First-principles data

1. AuCu3Hf2 in No. 99: r²SCAN energy above hull 74 meV/atom, cohesive energy 4.87 eV/atom, states at Fermi level 0.32 per eV per atom, unenhanced Sommerfeld coefficient 4.50 mJ/(mol K²), density 13.04 g/cm³, formation energy with spin-orbit coupling -0.248 eV/atom